Calculated properties

* ScCuP2 in Fmm2: r2SCAN meta-GGA per-atom electron population of the occupied Sc(3d) states 1.9, normalized first moment of the occupied Sc 3d projected density of states about E_F -2.91 eV, per-atom electron population of the occupied Cu(3d) states 9.7, normalized first moment of the occupied Cu 3d projected density of states about E_F -3.59 eV, per-atom electron population of the occupied P(3p) states 3.8, normalized first moment of the occupied P 3p projected density of states about E_F -3.96 eV
* Sc5ZrP6 in C2/m: r2SCAN meta-GGA per-atom electron population of the occupied Sc(3d) states 1.8, per-atom electron population of the occupied Zr(4d) states 2.9, per-atom electron population of the occupied P(3p) states 4.0, normalized first moment of the occupied P 3p projected density of states about E_F -3.14 eV
* ordered LaGa1.5Al2.5 in P-4m2: r2SCAN meta-GGA per-atom electron population of the occupied La(5d) states 2.2, normalized first moment of the occupied La 5d projected density of states about E_F -2.53 eV, per-atom electron population of the occupied La(4f) states 0.2, normalized first moment of the occupied La 4f projected density of states about E_F -1.38 eV, per-atom electron population of the occupied Ga(4s) states 1.0, normalized first moment of the occupied Ga 4s projected density of states about E_F -7.07 eV
* Ca2Pt3Al4Ge in P-4m2: r2SCAN meta-GGA per-atom electron population of the occupied Ge(4p) states 3.1, normalized first moment of the occupied Ge 4p projected density of states about E_F -3.79 eV
* Zr6InSb2 in P-62m: r2SCAN meta-GGA per-atom electron population of the occupied Sb(5s) states 1.5, normalized first moment of the occupied Sb 5s projected density of states about E_F -10.22 eV, per-atom electron population of the occupied Sb(5p) states 3.6, normalized first moment of the occupied Sb 5p projected density of states about E_F -3.60 eV
* C7H5NO5Sr in P-1: r²SCAN+rVV10 per-atom electron population of the occupied H(1s) states 0.6, normalized first moment of the occupied H 1s projected density of states about the VBM -5.87 eV
* V4InGeN2 in P-6m2: r2SCAN meta-GGA per-atom electron population of the occupied V(3d) states 3.8, normalized first moment of the occupied V 3d projected density of states about E_F -2.46 eV, per-atom electron population of the occupied In(5s) states 1.1, normalized first moment of the occupied In 5s projected density of states about E_F -6.03 eV, per-atom electron population of the occupied In(5p) states 2.3, normalized first moment of the occupied In 5p projected density of states about E_F -3.49 eV
* AgPO2F2 in C2/c: r2SCAN meta-GGA per-atom electron population of the occupied F(2p) states 5.5, normalized first moment of the occupied F 2p projected density of states about the VBM -6.74 eV
* LiYbBO3 in P21/c: r2SCAN meta-GGA per-atom electron population of the occupied Yb(5d) states 0.9, normalized first moment of the occupied Yb 5d projected density of states about the VBM -7.83 eV, per-atom electron population of the occupied Yb(4f) states 13.9, normalized first moment of the occupied Yb 4f projected density of states about the VBM -0.11 eV, per-atom electron population of the occupied B(2p) states 1.1, normalized first moment of the occupied B 2p projected density of states about the VBM -9.23 eV
* Ba2Ag3ZnAl4 in P-4m2: r2SCAN meta-GGA per-atom electron population of the occupied Al(3p) states 2.7, normalized first moment of the occupied Al 3p projected density of states about E_F -2.16 eV
* Ba2YbReO6 in Fm-3m: r2SCAN meta-GGA per-atom electron population of the occupied Re(5d) states 4.2, normalized first moment of the occupied Re 5d projected density of states about E_F -5.34 eV, per-atom electron population of the occupied O(2p) states 5.0, normalized first moment of the occupied O 2p projected density of states about E_F -4.52 eV
* MgTiTeO6 in P-31c: r2SCAN meta-GGA per-atom electron population of the occupied Ti(3d) states 1.9, normalized first moment of the occupied Ti 3d projected density of states about the VBM -2.96 eV, per-atom electron population of the occupied Te(5s) states 0.7, normalized first moment of the occupied Te 5s projected density of states about the VBM -8.99 eV, per-atom electron population of the occupied Te(5p) states 1.2, normalized first moment of the occupied Te 5p projected density of states about the VBM -5.19 eV